Computed values

DFT (LDA) predicts that CaCP2 (R-3m) has a volume of 25.3 Å³/atom.
DFT-r2SCAN gives defect chalcopyrite ZnGa2Te4 a volume of 30.8 Å³/atom.